H4MnO2BrCl in Cm; TPSS (remark: another spin order may be lower); magnetic moment per formula unit 5.00 μB